Ag1 Au1 Ba1 Sb2 (P4/nmm) by r2SCAN+rVV10 => real part of the dielectric function at 633 nm 7.7, absorptive part ε2 of the complex permittivity for 633 nm light 14
O7 Pt2 Zn2 (Fd-3m) by r2SCAN => real part of the dielectric function at 633 nm 3.2, absorptive part ε2 of the complex permittivity for 633 nm light 2.4
iron (P6₃/mmc) by r2SCAN => real part of the dielectric function at 633 nm -3.5, absorptive part ε2 of the complex permittivity for 633 nm light 17
As1 C2 Hf4 Si1 (P-6m2) by r2SCAN => real part of the dielectric function at 633 nm -0.53, absorptive part ε2 of the complex permittivity for 633 nm light 19
B1 Co3 Y1 Zn1 (P6/mmm) by r2SCAN => real part of the dielectric function at 633 nm -3.1, absorptive part ε2 of the complex permittivity for 633 nm light 18
Ag1 Au1 Ba2 Mg1 (P4/nmm) by r2SCAN => real part of the dielectric function at 633 nm -15, absorptive part ε2 of the complex permittivity for 633 nm light 10
Al1 Mn1 Ni1 Rh1 (F-43m) by r2SCAN => real part of the dielectric function at 633 nm -1.4, absorptive part ε2 of the complex permittivity for 633 nm light 16
LaAuSe (P4/nmm) by r2SCAN+rVV10 => real part of the dielectric function at 633 nm 4.4, absorptive part ε2 of the complex permittivity for 633 nm light 4.4
In6 Sn1 (R-3) by r2SCAN => real part of the dielectric function at 633 nm -38, absorptive part ε2 of the complex permittivity for 633 nm light 23
Ag3 Ba2 Li1 Sb4 (P-4m2) by r2SCAN+rVV10 => real part of the dielectric function at 633 nm 8.8, absorptive part ε2 of the complex permittivity for 633 nm light 6.8
Al3 Fe1 Yb2 (R-3m) by r2SCAN => real part of the dielectric function at 633 nm -4.5, absorptive part ε2 of the complex permittivity for 633 nm light 19
In3 Mg3 Pt1 (P6₃/mmc) by r2SCAN => real part of the dielectric function at 633 nm -17, absorptive part ε2 of the complex permittivity for 633 nm light 28
In1 Ni1 Ru1 Zr1 (F-43m) by r2SCAN => real part of the dielectric function at 633 nm 9.1, absorptive part ε2 of the complex permittivity for 633 nm light 18
Hf2 Rh3 Ti1 (P-3m1) by r2SCAN => real part of the dielectric function at 633 nm -1.3, absorptive part ε2 of the complex permittivity for 633 nm light 7.4
Sc1 Zn1 Zr2 (P4mm) by r2SCAN => real part of the dielectric function at 633 nm -2.5, absorptive part ε2 of the complex permittivity for 633 nm light 19
Ge1 Pt1 Tb1 (Pnma) by r2SCAN => real part of the dielectric function at 633 nm 2.7, absorptive part ε2 of the complex permittivity for 633 nm light 15
SnSb (Cmcm) by r2SCAN+rVV10 => real part of the dielectric function at 633 nm -9.7, absorptive part ε2 of the complex permittivity for 633 nm light 23
NaTcRhP2 (I-4m2) by r2SCAN => real part of the dielectric function at 633 nm 8.2, absorptive part ε2 of the complex permittivity for 633 nm light 16
Hf2Pd (I4/mmm) by r2SCAN => real part of the dielectric function at 633 nm -4.1, absorptive part ε2 of the complex permittivity for 633 nm light 31
In2 Mg1 Sr1 Zn1 (I-4m2) by r2SCAN => real part of the dielectric function at 633 nm -0.86, absorptive part ε2 of the complex permittivity for 633 nm light 23
Ag1 Ca1 Sn1 (P-6m2) by r2SCAN => real part of the dielectric function at 633 nm 8.4, absorptive part ε2 of the complex permittivity for 633 nm light 21
Ga6 Ir1 Y1 (P4/mmm) by r2SCAN => real part of the dielectric function at 633 nm -1.0, absorptive part ε2 of the complex permittivity for 633 nm light 25
Sc3Rh7P4 (C2/m) by r2SCAN => real part of the dielectric function at 633 nm 6.0, absorptive part ε2 of the complex permittivity for 633 nm light 23
Sc2 Zr3 (R-3m) by r2SCAN => real part of the dielectric function at 633 nm -4.4, absorptive part ε2 of the complex permittivity for 633 nm light 17